Computed values

Calculations on ordered Hf0.75Zr2.25O [R32] with DFT-r2SCAN yield a conventional cell volume (hexagonal axes) of 852.5 Å³ and a number of atoms in the cell of 48.